DFT results

Compound & Symmetry & Case & Functional & Remark & Result \\
\hline
Sr-Zn-In compound Sr$_4$ZnIn$_3$ & P4/mmm, no. 123 & (100) surface plane, terminated by half a plane of Sr over ZnIn$_3$ & r2SCAN & - & workfunction 2.6 eV \\
chalcopyrite zinc germanium arsenide & - & - & vdW-DF-cx & - & elastic tensor component C$_{33}$ 101 GPa; elastic tensor component C$_{44}$ 51.3 GPa; elastic tensor component C$_{66}$ 50.4 GPa \\
Y-Hf-Ni compound Y$_3$HfNi$_8$ & R3m, no. 160 & - & r2SCAN & - & reflectance at 450 nm 57 %; reflectance at 550 nm 63 %; reflectance at 633 nm 69 %; reflectance at 650 nm 69 % \\
calcium tin oxide CaSn$_3$O$_7$ & P$\bar{1}$, no. 2 & - & r2SCAN & - & volumetric mass density 6.04 g/cm3; energy above the convex hull of competing phases 73 meV/atom; E$_{coh}$ 4.97 eV/atom \\
barium zinc oxysulfide (BaZnOS) & Pca2$_1$, no. 29 & - & r2SCAN & - & E$_{hull}$ 96 meV/atom; E$_{coh}$ 4.28 eV/atom; volumetric mass density 4.93 g/cm3 \\
Ba-Sr-Ag-Au compound Ba$_3$Sr$_3$Ag$_2$Au & P$\bar{6}$2m, no. 189 & - & r2SCAN & - & magnetic moment 0.1 μB per atom \\
terbium platinum germanide Tb$_2$Pt$_9$Ge$_3$ & C2/c, no. 15 & - & r2SCAN & - & Drude plasma energy ħΩ_p 1.90 eV; Fermi velocity v$_F$ (rms) 2.61 ×10⁵ m/s; product of electrical resistivity ρ and carrier mean free path λ 39.7 ×10⁻¹⁶ Ω m²; plasma frequency along the direction where it is lowest 1.48 eV; maximum Drude plasma frequency 2.12 eV; ρ$_{0λ}$ along the best axis 33.1 ×10⁻¹⁶ Ω m² \\
a-Si$_2$N$_2$O & - & oxygen-on-nitrogen antisite defect (ON), averaged over sites & HSE06 & this method failed its lab check in oxides; a learned potential made the glass; the carrier often lies away from the defect & trap level E$_t$ − E$_v$ (+1/-1) 2.50 eV; trap depth E$_c$ − E$_t$ (+1/-1) 2.18 eV \\